DFT results

The (100) surface of BiVO4 (C2) (9.5 Å film) was studied in MACE-MPA-0 (machine-learned potential), where its surface energy equals 0.35 J/m².
V4C2PS (#187) was studied in r2SCAN, where its quadrupole coupling size (S) equals 3.30 MHz and its highest NQR line (S) equals 1.65 MHz.
Within HSE06, KTi2F7 (#10) is found to have a calculated band gap of 3.07 eV.
Within r²SCAN+U, Mg2FePtO6 (#146) (T/K = 300) is found to have a median free path (heat carriers) of 62 nm, a median speed (heat carriers) of 3.4 km/s and a median lifetime (heat carriers) of 15 ps.
Within r2SCAN, Ca5Pt4 (#12) is found to have an elastic constant (C46) of 2.5 GPa.
Within r2SCAN, FrKN4 (#141) is found to have a calculated band gap with spin-orbit coupling of 0.00 eV.
Within r²SCAN with HSE06 band edges, lanthanum at the calcium position in Ca2VO4Cl (#57) (4d position, fractional coordinates 0.36, 0.53, 0.25) (remark: further charges may be stable) is found to have a transition level above valence band (+1/0) of 3.91 eV.
Within r2SCAN, LiGa2SbO6 (#15) is found to have an energy above hull of 40 meV/atom, a cohesive energy of 4.63 eV/atom, a density of 5.46 g/cm³ and a formation energy with spin-orbit coupling of -1.936 eV/atom.
Within MVS, GaAl4N3As2 (#160) is found to have a density of states within about 0.2 eV of the Fermi level of 0.123 states/eV per atom.
Within r2SCAN, EuNi5In (#166) is found to have a colour CIELAB (L*) of 82, a colour CIELAB (a*) of 0.00, a colour CIELAB (b*) of 5 and a colour CIELAB (C*) of 5.
La2AlGaO6 (#148) was studied in PBEsol, where its volume equals 11.2 Å³ per atom.
Within r²SCAN with HSE06 band edges, a vacancy on the nitrogen sublattice in ZnWN2 (#194) (atomic chemical potentials pinned by the products of host decomposition) is found to have a formation energy with Fermi level in mid gap of 2.26 eV.
Ti5Rh (#65) was studied in r2SCAN, where its energy of formation equals -0.27 eV per atom.
Within r2SCAN, Li2Sr2ZrS5 (#12) is found to have a mean electron mass of 0.60 electron masses.
Within r2SCAN, Sr2Pt3Zn6 (#189) is found to have a states at the Fermi level of 0.34 per eV per atom.
WMo2Te6 (P-6m2) was studied in r²SCAN+rVV10, where its electron mass (in the ab plane) equals 0.57 m_e and its electron mass (along c) equals 0.68 m_e.
Within r²SCAN+SOC, holes in TiMo2Se4S2 (#156) (remark: The undoped crystal's own electrons and holes change the coefficient by 10 μV/K or more up to 10²⁰ per cm³ at 300 K, up to 10²⁰ at 600 K and up to 10²¹ at 900 K, and the second set's often at heavier doping and lower temperature too. Those values, of which some even have their sign reversed, hang on the overlap, and on giving electrons and holes the same relaxation time. r2SCAN can close a real gap. HSE06 gives these bands a gap of 0.05 eV) is found to have a Seebeck coefficient at 300 K (doping 1e+18 per cm³) of -39 μV/K, a Seebeck coefficient at 300 K (doping 1e+19 per cm³) of -38 μV/K, a Seebeck coefficient at 300 K (doping 1e+20 per cm³) of -25 μV/K and a Seebeck coefficient at 300 K (doping 1e+21 per cm³) of 52 μV/K.
Within r2SCAN, CaY4S6 (Cmcm) is found to have a daylight through a 10 nm film of 87 %, a width of hyperbolic range of 1.27 eV and a mean interband ε2 from 800 to 2500 nm of 4.7.
Within r2SCAN, Ba2RhHfO6 (Fm-3m) is found to have a sizes of spin moments (with spin-orbit coupling, Rh) of 0.48 μB and a net spin moment (with spin-orbit coupling) of 0.98 μB per formula unit.
Within optB88-vdW, WCl3Br (C2/m) is found to have a calculated widest gap near the Fermi level of 0.908 eV and a calculated gap between filled and empty levels of 0.053 eV.
SrAlF5 (#19) was studied in r2SCAN, where its quadrupole coupling size (Al) equals 5.54 MHz and its highest NQR line (Al) equals 1.66 MHz.
Sc2MnSi (#38) was studied in r2SCAN, where its shear modulus equals 42.9 GPa, its Young's modulus equals 108 GPa, its Poisson ratio equals 0.26, its density equals 3.82 g/cm³, its hydrostatic bulk modulus equals 68.2 GPa and its universal anisotropy index equals 3.4.
Within r²SCAN+SOC, holes in C10H12N2O4Zn (#13) (remark: The holes are so heavy that they may hop rather than move in bands, which the calculation assumes) is found to have a Seebeck coefficient at 300 K (doping 1e+18 per cm³) of 709 μV/K, a Seebeck coefficient at 300 K (doping 1e+19 per cm³) of 511 μV/K, a Seebeck coefficient at 300 K (doping 1e+20 per cm³) of 314 μV/K and a Seebeck coefficient at 300 K (doping 1e+21 per cm³) of 129 μV/K.
Within r2SCAN, LiSrCuCl6 (#149) is found to have a net moment of 0.22 μB per atom.
Within r2SCAN, AgCu2AsS4 (#121) is found to have an energy above hull of 21 meV/atom, a cohesive energy of 3.41 eV/atom and a density of 4.68 g/cm³.
Within r2SCAN, MgInSn (#10) is found to have a mean Bader basin volume (Mg) of 8.2 Å³, a mean Bader basin volume (In) of 29.8 Å³ and a mean Bader basin volume (Sn) of 35.5 Å³.
Within HSE06, Cr2HfS4 (#12) is found to have a calculated band gap of 0.00 eV.
Within r2SCAN, RbInPH (P63mc) is found to have a volume of 24.9 Å³ per atom.
Within r2SCAN, Lu3AuO6 (#2) is found to have a volume of 12.9 Å³ per atom.
Within r2SCAN, V5Al2 (#12) is found to have a mean Bader basin volume (V) of 13.8 Å³ and a mean Bader basin volume (Al) of 14.9 Å³.
Within r2SCAN, La2AgAl7 (P-4m2) is found to have a permittivity at 633 nm (ε1) of -5.3 and a permittivity at 633 nm (ε2) of 31.
a CuZn(110)/Hf-terminated SrHfO3(101) stack was studied in r²SCAN+rVV10 (remark: this method failed a lab check: a work of adhesion's change between two substrates), where its work of separation equals 1.13 J/m², its work of adhesion (at most twice the metal's surface energy) equals 1.13 J/m² and its contact angle equals 107 degrees.